{"compound": "CaMnBeP2", "space_group": "P21/m", "method": "r²SCAN", "volume of the conventional unit cell (10 atoms) [Å³]": 177.7}
{"compound": "LaMg4Ni2", "space_group": "Cmmm", "method": "r²SCAN", "volume of the conventional unit cell (14 atoms) [Å³]": 285.9, "volume per atom [Å³]": 20.42}
{"compound": "Fe2Ru2CuGa7", "space_group": "C2", "method": "r²SCAN", "volume of the conventional unit cell [Å³]": 328.3, "number of atoms in the cell": 24}
{"compound": "Zr6AlCrO2", "space_group": "Amm2", "method": "r²SCAN", "volume of the conventional unit cell [Å³]": 337.4, "number of formula units Z": 2, "volume per atom [Å³]": 16.87}
{"compound": "CuSn2", "space_group": "Fm-3m", "method": "HSE12s", "volume of the conventional unit cell (Z = 4) [Å³]": 270.0}
{"compound": "GeS2", "space_group": "P42/mnm", "method": "MACE-MPA-0 (machine-learned potential)", "volume of the conventional unit cell [Å³]": 125.5, "number of atoms in the cell": 6}
{"compound": "PdCu3", "space_group": "I4/mmm", "method": "MACE-MPA-0 (machine-learned potential)", "volume of the conventional unit cell [Å³]": 103.4, "number of atoms in the cell": 8, "volume per atom [Å³]": 12.93}
{"compound": "IrIn2O6", "space_group": "Pnnm", "method": "GGA-PBEsol", "volume of the conventional unit cell (Z = 2) [Å³]": 237.6}
{"compound": "Ca2ZrO2Se2", "space_group": "I4/mmm", "method": "mBEEF", "volume of the conventional unit cell [Å³]": 272.8, "number of atoms in the cell": 14}
{"compound": "NbTi2InB", "space_group": "P4/mmm", "method": "HSE", "volume of the conventional unit cell (Z = 1) [Å³]": 80.97}
{"compound": "Sc2Ti2O5Se2", "space_group": "I4/mmm", "method": "HSE", "volume of the conventional unit cell (Z = 2) [Å³]": 347.4, "volume per atom [Å³]": 15.79}
{"compound": "B2AsN", "space_group": "R3m", "method": "GGA-PBEsol", "volume of the conventional unit cell (hexagonal axes, 24 atoms) [Å³]": 232.5}
{"compound": "BeZnTa6Ga2", "space_group": "Amm2", "method": "GGA-PBEsol", "volume of the conventional unit cell (Z = 2) [Å³]": 311.5}
{"compound": "LiTl3Ce2S6", "space_group": "C2/m", "method": "r2SCAN+rVV10", "volume of the conventional unit cell [Å³]": 617.5, "number of formula units Z": 2}
{"compound": "NaAuSe", "space_group": "P63/mmc", "method": "r²SCAN", "volume of the conventional unit cell [Å³]": 138.0, "number of formula units Z": 2}
{"compound": "Hf3Nb2O10", "space_group": "I4/mmm", "method": "GGA-PBEsol", "volume of the conventional unit cell [Å³]": 310.9, "number of atoms in the cell": 30, "volume per atom [Å³]": 10.36}